First-principles data

r2SCAN run on Rb2SbF5 (No. 63) finished: elastic constant (C44) = 8.0 GPa, elastic constant (C55) = 24.0 GPa, elastic constant (C66) = 13.7 GPa
r2SCAN run on AgCuF3 (No. 12) finished: elastic constant (C46) = 0.4 GPa
r2SCAN run on Mg5In5Sn2 (No. 12) finished: elastic constant (C46) = -1.6 GPa
r2SCAN+U run on CaLa2Cr2Ti2O12 (No. 5) finished: elastic constant (C44) = 92.5 GPa, elastic constant (C55) = 106 GPa, elastic constant (C66) = 92.6 GPa, elastic constant (C15) = -5.8 GPa, elastic constant (C25) = -1.6 GPa, elastic constant (C35) = 4.6 GPa
r2SCAN run on calcium-ferrite-type CaGa2O4 (Pnma) finished: elastic constant (C44) = 100 GPa, elastic constant (C55) = 106 GPa, elastic constant (C66) = 88.7 GPa
r2SCAN run on Y8As4P3S (No. 166) finished: elastic constant (C11) = 165 GPa, elastic constant (C12) = 41.9 GPa, elastic constant (C13) = 54.4 GPa, elastic constant (C33) = 153 GPa, elastic constant (C44) = 74.6 GPa, elastic constant (C14) = -17.3 GPa
r2SCAN run on Hf4Fe2Sn5 (P2/m) finished: elastic constant (C11) = 169 GPa, elastic constant (C12) = 64.3 GPa, elastic constant (C13) = 64.0 GPa, elastic constant (C22) = 158 GPa, elastic constant (C23) = 77.1 GPa, elastic constant (C33) = 166 GPa
r2SCAN run on Y12Ni5Ga (No. 71) finished: elastic constant (C44) = 23.7 GPa, elastic constant (C55) = 26.6 GPa, elastic constant (C66) = 18.8 GPa
r2SCAN run on BaSr3Ge2 (No. 26) finished: elastic constant (C11) = 53.7 GPa, elastic constant (C12) = 21.6 GPa, elastic constant (C13) = 15.3 GPa, elastic constant (C22) = 51.1 GPa, elastic constant (C23) = 19.9 GPa, elastic constant (C33) = 44.2 GPa
r2SCAN run on AgCrGeS3 (No. 63) finished: elastic constant (C11) = 113 GPa, elastic constant (C12) = 30.7 GPa, elastic constant (C13) = 29.2 GPa, elastic constant (C22) = 57.8 GPa, elastic constant (C23) = 58.0 GPa, elastic constant (C33) = 157 GPa
r2SCAN run on Zn4Ga (No. 12) finished: elastic constant (C11) = 209 GPa, elastic constant (C12) = 49.9 GPa, elastic constant (C13) = 53.3 GPa, elastic constant (C22) = 102 GPa, elastic constant (C23) = 61.3 GPa, elastic constant (C33) = 93.0 GPa
r2SCAN+U run on Ba3Mn2TaO9 (C2/m) finished: elastic constant (C11) = 266 GPa, elastic constant (C12) = 92.0 GPa, elastic constant (C13) = 73.1 GPa, elastic constant (C22) = 337 GPa, elastic constant (C23) = 86.5 GPa, elastic constant (C33) = 319 GPa
r2SCAN run on CaZr(AsO4)2 (No. 12) finished: elastic constant (C44) = 56.6 GPa, elastic constant (C55) = 48.8 GPa, elastic constant (C66) = 30.3 GPa, elastic constant (C15) = 22.2 GPa, elastic constant (C25) = 17.9 GPa, elastic constant (C35) = 7.4 GPa
r2SCAN run on LaCu2In2 (No. 12) finished: elastic constant (C44) = 52.1 GPa, elastic constant (C55) = 36.3 GPa, elastic constant (C66) = 8.0 GPa, elastic constant (C15) = -6.2 GPa, elastic constant (C25) = 8.2 GPa, elastic constant (C35) = -18.3 GPa
r2SCAN+rVV10 run on C5H11O6P (No. 2) finished: elastic constant (C24) = -1.9 GPa, elastic constant (C25) = -3.7 GPa, elastic constant (C26) = -0.2 GPa, elastic constant (C34) = 1.1 GPa, elastic constant (C35) = -0.2 GPa, elastic constant (C36) = 2.3 GPa
r2SCAN run on Hf3VIn2C2 (P3m1) finished: elastic constant (C11) = 273 GPa, elastic constant (C12) = 63.3 GPa, elastic constant (C13) = 62.0 GPa, elastic constant (C33) = 256 GPa, elastic constant (C44) = 91.5 GPa, elastic constant (C14) = 2.0 GPa